Crystal & Symmetry & Method & Result \\
\hline
monoclinic ordered LiGe2Sb2.5As0.5 & Cm & HSEsol+SOC & volume 27.2 Å³/atom \\
ScPdAgAu & I-4m2 & r2SCAN & main component V_zz of the EFG tensor at Sc -1.18 ×10²¹ V/m²; EFG asymmetry (Sc) 0.00; magnitude of C_Q(Sc) 6.25 MHz; highest NQR transition frequency for Sc 1.34 MHz; main component V_zz of the EFG tensor at Pd 1.48 ×10²¹ V/m²; EFG asymmetry (Pd) 0.00 \\
sperrylite (platinum diarsenide) & - & vdW-DF-cx & isotropic modulus of rigidity 90.4 GPa; Young's modulus (isotropic average) 226 GPa; ν_iso 0.251; elastic stiffness constant C11 318 GPa; elastic stiffness constant C12 67.9 GPa; elastic stiffness constant C13 67.9 GPa \\
orthorhombic Al2Rb2S10Si3 & Fdd2 & r2SCAN+rVV10 & distance to the convex hull 22 meV/atom; cohesive energy per atom 4.34 eV/atom; crystallographic density D_x 2.41 g cm⁻³ \\